Calculated properties

Compound & Symmetry & Functional & Result \\
\hline
IrO2 & P42/mnm & DFT (PBEsol) & unit-cell volume (6 atoms) 62.88 Å³ \\
BIr & #71 & r2SCAN+SOC & unit-cell volume 88.67 Å³; number of formula units Z 4 \\
AuInSe$_2$ & #84 & r2SCAN meta-GGA & unit-cell volume (Z = 2) 259.0 Å³; volume per atom 32.37 Å³ \\
CrMn$_3$Nb$_2$Ru$_6$ & #12 & SevenNet-l3i5 (machine-learned potential) & unit-cell volume 344.6 Å³; number of formula units Z 2 \\
Cd4Hg4Te3SSe4 & R3m & DFT (PBEsol) & unit-cell volume (hexagonal axes) 1455 Å³; number of formula units Z 3; volume per atom 30.32 Å³ \\
C$_2$Hf$_3$N & #139 & DFT-LDA & unit-cell volume (Z = 2) 140.5 Å³ \\
CrMoS$_2$Se$_2$ & #187 & r2SCAN+rVV10 & unit-cell volume (6 atoms) 114.2 Å³ \\
Hf3Rh6ZnGa2 & Immm & r2SCAN meta-GGA & unit-cell volume (24 atoms) 365.7 Å³ \\